Simulation summary

We ran r2SCAN on ZrPd14In (No. 123) and found that its ρ × λ (worst axis) is 14.1 ×10⁻¹⁶ Ω m².
We ran r2SCAN+rVV10 on CsAmTe2 (No. 166) and found that its ρ × λ (worst axis) is 218 ×10⁻¹⁶ Ω m² and its spin polarization of the current is 100 %.
When YZrZn10 (No. 47) is calculated with r2SCAN, the ρ × λ (worst axis) is 22.1 ×10⁻¹⁶ Ω m².
We ran r2SCAN on La2Pd3Ag (No. 62) and found that its ρ × λ (worst axis) is 40.5 ×10⁻¹⁶ Ω m².